Rh₄Sn₃Sr₂Y (P4̄m2, no. 115), 119Sn Mössbauer effect by r²SCAN → site-averaged isomer shift δ_IS (CaSnO₃ or SnO₂ reference) 1.71 mm/s
Rh₂SmSn₄ (Pnma, no. 62), 119Sn Mössbauer effect by r²SCAN → site-averaged isomer shift δ_IS (CaSnO₃ or SnO₂ reference) 1.84 mm/s